crystal & space group & method & result \\
\hline
AgGaY$_2$ & Fm$\bar{3}$m, cubic & GGA-PBEsol & unit-cell volume 362.6 Å³; number of formula units Z 4 \\
Au$_{17}$La$_2$ & R$\bar{3}$m, rhombohedral & r²SCAN & volume of the conventional unit cell (hexagonal axes) 1130 Å³; number of formula units Z 3 \\
Cu$_2$Pd & I4/mmm, tetragonal & r²SCAN & cell volume V (Z = 2) 75.78 Å³ \\
AcBr$_2$Cl & Cmcm, orthorhombic & r²SCAN+rVV10 & volume of the conventional unit cell (16 atoms) 504.0 Å³ \\
HgSe$_2$Sn$_2$Te & P3m1, trigonal & GGA-PBEsol & conventional cell volume 159.0 Å³; number of atoms in the cell 6; volume per atom 26.50 Å³ \\
Au$_2$Bi$_2$In & P6$_3$/mmc, hexagonal & r²SCAN+rVV10 & unit cell volume 258.1 Å³; number of atoms in the cell 10 \\
C & Fd-3m & LDA & cell volume V 44.08 Å³; number of atoms in the cell 8 \\
AuNi$_2$Sc$_4$Zn & R$\bar{3}$m, rhombohedral & HSE & cell volume (hexagonal axes) 420.6 Å³; number of formula units Z 3 \\